compound; symmetry; case; method; result
Cs2PaU3O12; R-3m; -; r²SCAN; states at the Fermi level 0.60 per eV per atom
Cd₅MnBr₁₂; C2/m, No. 12; -; HSE06; calculated band gap 3.85 eV
Na₂YBiTe₃Se; Pm, No. 6; ε_biax = +2% in the (010) plane; r²SCAN; "longest distance from Bi to its first shell of neighbours 3.222 Å; strain normal to the (010) plane -0.989 %"
Y₃BiSe₆; P2₁/m, No. 11; -; r2SCAN+rVV10; formation energy -1.73 eV per atom
LiCa₃Ga₃; C2/m, No. 12; -; r²SCAN; "shear modulus 19 GPa; Young's modulus 50 GPa"
clathrate-II RbNa₂Ge₁₇; -; -; r²SCAN; "reflectance (450 nm) 47 %; reflectance (550 nm) 41 %; reflectance (633 nm) 32 %; reflectance (650 nm) 30 %"
GaAlTe3; Cc; -; GW (G0W0@HSE06); calculated band gap 1.80 eV
CaCo₃Rh₄O₁₂; Im3̄, No. 204; -; r2SCAN+U; calculated band gap 0.00 eV